First-principles data

DFT-HSE06 predicts that skutterudite RhAs3 has a cell volume of 604.5 Å³, a number of atoms in the cell of 32 and a volume per atom of 18.89 Å³.